Calculated properties

Nb2CuSr3O9 (space group C2/m)
functional: DFT-r2SCAN
shear modulus μ: 68 GPa
modulus of elasticity in tension: 177 GPa

Ag2Y5 (space group C2/c)
functional: DFT-r2SCAN
shear modulus μ: 19.6 GPa
modulus of elasticity in tension: 51.9 GPa
Poisson's ratio ν: 0.32
ρ_calc: 5.45 g/cm3
K: 47.0 GPa
universal anisotropic index: 0.83

Ir2Ba4O9 (space group P-3m1)
functional: DFT-r2SCAN
shear modulus μ: 51 GPa
modulus of elasticity in tension: 129 GPa

RuFe4Hf5 (space group P4/mmm)
functional: DFT-r2SCAN
shear modulus μ: 88.8 GPa
modulus of elasticity in tension: 226 GPa
Poisson's ratio ν: 0.27
ρ_calc: 12.8 g/cm3
K: 167 GPa
universal anisotropic index: 0.38

Sr2Fe3O3S2 (space group Pbam)
functional: DFT-r2SCAN
shear modulus μ: 44.6 GPa
modulus of elasticity in tension: 115 GPa
Poisson's ratio ν: 0.29
ρ_calc: 5.08 g/cm3
K: 87.7 GPa
universal anisotropic index: 1.1

monoclinic WZnO4
functional: DFT-r2SCAN
shear modulus μ: 55 GPa
modulus of elasticity in tension: 149 GPa

CsCl-type ZnNd
functional: DFT-r2SCAN
shear modulus μ: 29.4 GPa
modulus of elasticity in tension: 75.1 GPa
Poisson's ratio ν: 0.28
ρ_calc: 7.05 g/cm3
K: 56.6 GPa
universal anisotropic index: 0.58

Pd12La (space group I4/mmm)
functional: DFT-r2SCAN
shear modulus μ: 42 GPa
modulus of elasticity in tension: 115 GPa

ZnNi3Y2 (space group P6_3/mmc)
functional: DFT-r2SCAN
shear modulus μ: 47.0 GPa
modulus of elasticity in tension: 124 GPa
Poisson's ratio ν: 0.32
ρ_calc: 7.30 g/cm3
K: 111 GPa
universal anisotropic index: 0.48

ThAl2 (space group Fd-3m)
functional: DFT-r2SCAN
shear modulus μ: 58.2 GPa
modulus of elasticity in tension: 142 GPa
Poisson's ratio ν: 0.22
ρ_calc: 7.32 g/cm3
K: 85.5 GPa
universal anisotropic index: 0.24
experiment: ThAl2 (P6/mmm): density 6.822 g/cm³ (X-ray density)

CdBeO2 (space group Pna21)
functional: DFT-r2SCAN
shear modulus μ: 62.1 GPa
modulus of elasticity in tension: 164 GPa
Poisson's ratio ν: 0.32
ρ_calc: 6.07 g/cm3
K: 153 GPa
universal anisotropic index: 0.35

RuMoV (space group P4/nmm)
functional: DFT-r2SCAN
shear modulus μ: 112 GPa
modulus of elasticity in tension: 293 GPa
Poisson's ratio ν: 0.31
ρ_calc: 9.66 g/cm3
K: 255 GPa
universal anisotropic index: 0.12